Calculated properties

Formula, Space group, Case, Functional, Result
SrInPuBr6, P-31c, -, r2SCAN+U, ΔHf -1.84 eV per atom
chalcopyrite InGaSb₂, -, "gap: own, wavelength: 365, period: 100, width: 30, height: 150", "r2SCAN with the gap of VASP's r2SCAN, with independent particles", "n (film, λ = 365 nm) 3.98; film k at 365 nm 2.35"